{"compound": "Cu4Sb", "space_group": "I4/m", "method": "r2SCAN meta-GGA", "unit cell volume [Å³]": 137.8, "number of formula units Z": 2}